Computed values

| formula | space group | method | remark | result |
|---|---|---|---|---|
| Y2GeAs | Cmcm | PET-OMAD-S (machine-learned potential) | - | conventional cell volume (16 atoms) 368.5 Å³ |
| Sc3Cu2Al | P4/mmm | r2SCAN-L | - | conventional cell volume 106.5 Å³; number of atoms in the cell 6 |
| Tl2O | R-3m | r2SCAN+D3(BJ) | - | conventional cell volume (hexagonal axes, Z = 6) 411.9 Å³; volume per atom 22.88 Å³ |
| Ga5Al3N8 | R3m | PET-OMAD-S (machine-learned potential) | - | conventional cell volume (hexagonal axes, 48 atoms) 530.4 Å³ |
| Hf2GeSiO8 | C2/m | PET-MAD-S 1.6 (machine-learned potential) | - | conventional cell volume (24 atoms) 252.0 Å³ |
| Dy3S2Cl5 | Pnma | DFT (r2SCAN) | - | conventional cell volume (40 atoms) 932.4 Å³; volume per atom 23.31 Å³ |
| Ta2VO6 | P42/mnm | MACE-MPA-0 (machine-learned potential) | not the ground state | conventional cell volume (18 atoms) 216.4 Å³; volume per atom 12.02 Å³ |
| SnSiO4 | P21 | DFT-PBEsol | - | conventional cell volume 215.4 Å³; number of formula units Z 2 |
| CdMg2Zn2STe4 | Cm | hybrid DFT (HSE06) | - | conventional cell volume 598.1 Å³; number of atoms in the cell 20 |
| RuO2 | P42/mnm | PET-OMAD-S (machine-learned potential) | - | conventional cell volume (Z = 2) 61.75 Å³ |
| Ti3Ni | P4/mmm | OFR2 | - | conventional cell volume 59.50 Å³; number of atoms in the cell 4; volume per atom 14.88 Å³ |
| CsHS | P21/m | DFT (r2SCAN) | - | conventional cell volume 186.9 Å³; number of atoms in the cell 6; volume per atom 31.14 Å³ |